Hf2RuN3 in Immm | PET-OMAD-S (machine-learned potential) | V/N 10.8 Å^3/atom
AlZnAuNb in No. 47 | r2SCAN | Vzz at the Nb nucleus 1.05 ×10²¹ V/m² | quadrupole asymmetry parameter for niobium 0.76 | Nb NQCC (absolute value) 8.11 MHz | max. NQR freq. (Nb) 1.29 MHz | Vzz at the Zn nucleus 4.75 ×10²¹ V/m² | quadrupole asymmetry parameter for zinc 0.19
BeLiBO3 in No. 2 | r2SCAN | vibrational free energy at 50 K 112 meV per atom | vibrational free energy at 100 K 112 meV per atom | vibrational free energy at 200 K 108 meV per atom | vibrational free energy at 298 K 100 meV per atom | vibrational free energy at 600 K 47 meV per atom | vibrational free energy at 1000 K -73 meV per atom
FeCo2Ni9 in P4/mmm | r2SCAN | Fe 3d electron count per atom (filled states) 6.6 | centroid of the occupied Fe 3d PDOS (EF = 0) -3.81 eV | Co 3d electron count per atom (filled states) 7.7 | centroid of the occupied Co 3d PDOS (EF = 0) -3.09 eV | Ni 3d electron count per atom (filled states) 8.8 | centroid of the occupied Ni 3d PDOS (EF = 0) -2.51 eV
Mg30NiTiO32 in P4/mmm | HSE06 | size of the largest magnetic moment inside any nickel atomic sphere 0.95 μB | size of the largest magnetic moment inside any titanium atomic sphere 0.67 μB
MnRb2S2 in No. 72 | r2SCAN | magnetic transition temperature (MFA) 758 K | paramagnetic Curie temperature θp -783 K
ordered In0.4Ga0.6 in No. 166 | r2SCAN | colour parameter L* 96 | redness (a*) 0.00 | yellowness (b*) 0.00 | chroma C* 0.00
MoY6O12 in No. 148, yttrium interstitial (Y_i) | DD-RSH-CAM (remark: further charges may be stable) | ε(3+/2+) − Ev 3.03 eV | Ec − ε(3+/2+) 2.11 eV | ε(2+/+) − Ev 4.17 eV | Ec − ε(2+/+) 0.97 eV
InF3 in No. 167 | PBE0 | theoretical lowest direct bandgap 7.08 eV; vs measured: band gap = 8.2 eV
GaCuSiSe4 in No. 82 | r2SCAN shifted to the HSE06 gap | long-wavelength refractive index 2.64 | ε_inf 6.98 | index of refraction n for 589 nm light 2.87 | double refraction at long wavelengths 0.023 | 589 nm birefringence 0.020 | optical absorption edge at 1 μm⁻¹ (direct transitions only) 2.67 eV
NpSc3Cs3S8 in No. 166 | r2SCAN+rVV10 | Cs 5p electron count per atom (filled states) 6.0 | VBM-referenced center of mass of the occupied Cs 5p partial DOS -8.67 eV | Sc 3d electron count per atom (filled states) 1.6 | Np 6d electron count per atom (filled states) 2.4 | Np 5f electron count per atom (filled states) 3.9 | VBM-referenced center of mass of the occupied Np 5f partial DOS -0.80 eV
Ir5Rh2Fe in No. 139 | r2SCAN | bulk modulus 318 GPa
PtPdYCa in No. 38 | r2SCAN | enthalpy of formation -0.99 eV/atom
ScMnO3 in No. 14, at 300 K | r2SCAN+U | a-axis κph within one 100 nm crystallite 2.8 W m⁻¹ K⁻¹ | intragranular κ_lat along the b axis (grain size 100 nm) 2.9 W m⁻¹ K⁻¹ | lattice thermal conductivity κL of an individual 100 nm crystallite along the c axis 2.6 W m⁻¹ K⁻¹
UZnKTe3 in No. 11 | r2SCAN+rVV10 | average atomic basin volume of potassium from Bader analysis 22.4 Å3 | average atomic basin volume of zinc from Bader analysis 16.2 Å3 | average atomic basin volume of uranium from Bader analysis 24.1 Å3 | average atomic basin volume of tellurium from Bader analysis 46.9 Å3
bulk 2H-MoS2, diffusion of interstitial nitrogen, charge state -1 | HSE06 (remark: this method missed its lab check) | (0 0 1) in-plane migration barrier 2.40 eV
Ir3RhLa2As4 in No. 115 | r2SCAN | density 11.1 g/cm³
TiBr2 in No. 164 | PBE | enthalpy of formation -1.09 eV/atom; vs measured: formation enthalpy = -398 kJ/mol (CdI2 type)
ordered In0.5Al0.5S in No. 140 | r2SCAN | V/N 22.8 Å^3/atom
Sn2AuP in No. 166 | r2SCAN | Sn–P nearest-neighbor distance 2.77 Å | Au–Sn nearest-neighbor distance 2.86 Å
Ru6Ta5Zr in No. 10, (001) surface, 13.6 Å film | HSE06 | work function φ 4.79 eV
C4H8ClN5 in No. 2 | r2SCAN+rVV10 | C 2p electron count per atom (filled states) 2.3 | VBM-referenced center of mass of the occupied C 2p partial DOS -5.59 eV | H 1s electron count per atom (filled states) 0.6 | VBM-referenced center of mass of the occupied H 1s partial DOS -6.34 eV | N 2p electron count per atom (filled states) 3.9 | VBM-referenced center of mass of the occupied N 2p partial DOS -4.82 eV
ZnB2F8 in No. 15, (110) surface, top layer F, then B, from the bulk band edges | r2SCAN+rVV10 | surface EA 3.65 eV
In2O3 in No. 62 | r2SCAN | ΔE_hull 223 meV per atom | atomisation energy per atom 4.29 eV/atom | density 7.78 g/cm³; vs measured: In2O3 (Ia-3): cohesive energy = 4.46 eV per atom (heats of formation); In2O3 (cubic, Ia-3): density = 7.12 g/cm³
UHf3N4 in R-3m, (01-18) surface | r2SCAN | E_surf 1.66 J m-2
α-PbO2-type MgF2, (111) surface | r2SCAN | E_surf 0.83 J m-2
IrLiRb2H6 in No. 164 | HSE06 | theoretical bandgap 4.74 eV
Rh5CoNb2 in No. 38 | r2SCAN with spin–orbit coupling | Co orbital magnetic moment (spin quantization axis along b) 0.059 μB | orbital magnetic moment of cobalt with spins along c 0.062 μB
Y2GeI2 in No. 166 | r2SCAN+D4 | enthalpy of formation -1.45 eV/atom
Nb2BaK2O7 in No. 139 | r2SCAN | enthalpy of formation -2.88 eV/atom
V5Cs2O13 in No. 107 | r2SCAN+U | CBM effective mass 2.60 m_e
IrRu3 in No. 194 | HSE06 | theoretical bandgap 0.00 eV